Simulation summary

When monoclinic Sc$_{8}$RuCu$_{2}$ (#12) is calculated with DFT (r2SCAN), the volume of the unit cell (Z = 2) is 444.8 Å³. When In2CdF4 (I4/mmm) is calculated with vdW-DF2, the volume of the unit cell (14 atoms) is 278.2 Å³ and the volume per atom is 19.87 Å³. When tetragonal Mn$_{5}$Ni$_{8}$Cu$_{3}$Ga$_{4}$ (#107) is calculated with DFT (r2SCAN), the volume of the unit cell is 482.8 Å³, the number of formula units Z is 2 and the volume per atom is 12.07 Å³. We ran hybrid DFT (HSE06) on Zn2In2S5 (R3m) and found that its volume of the unit cell (hexagonal axes) is 601.8 Å³, its number of atoms in the cell is 27 and its volume per atom is 22.29 Å³. When CsInI4 (P21/c) is calculated with HSEsol, the volume of the unit cell (24 atoms) is 1120 Å³. We ran DFT (r2SCAN) on tetragonal ruthenium monoaluminide (RuAl) (#131) and found that its volume of the unit cell is 111.9 Å³ and its number of formula units Z is 4. When orthorhombic calcium titanium trioxide (CaTiO$_{3}$) (#74) is calculated with DFT (PBEsol), the volume of the unit cell is 221.4 Å³ and the number of formula units Z is 4. We ran DFT-LDA on half-Heusler TiPtSb and found that its volume of the unit cell is 232.0 Å³ and its number of atoms in the cell is 12. We ran DFT (PBEsol) on tetragonal CaCu$_{2}$Ge$_{2}$ (#139) and found that its volume of the unit cell is 169.5 Å³ and its number of atoms in the cell is 10. When hexagonal SrLi$_{2}$Al$_{3}$ (#191) is calculated with LAK, the volume of the unit cell is 121.9 Å³, the number of atoms in the cell is 6 and the volume per atom is 20.32 Å³. We ran DFT-LDA on tetragonal lithium tetraselenophosphate (Li$_{3}$PSe$_{4}$) (#121) and found that its volume of the unit cell is 346.3 Å³, its number of formula units Z is 2 and its volume per atom is 21.64 Å³. We ran DFT (r2SCAN) on Ba2Ce(O2)4 (I-42m) and found that its volume of the unit cell is 397.1 Å³ and its number of formula units Z is 2. We ran PET-OMat-S (machine-learned potential) on hexagonal Zr$_{6}$FeSn$_{2}$ (#189) and found that its volume of the unit cell is 193.1 Å³ and its number of atoms in the cell is 9. When orthorhombic InBeN (#64) is calculated with DFT (PBEsol), the volume of the unit cell (Z = 8) is 315.9 Å³ and the volume per atom is 13.16 Å³. We ran r2SCAN+rVV10 on cubic zinc monosulfide and found that its volume of the unit cell is 155.0 Å³ and its number of formula units Z is 4. We ran DFT (r2SCAN) on monoclinic PdHfO$_{4}$ (#14) and found that its volume of the unit cell (Z = 2) is 139.4 Å³.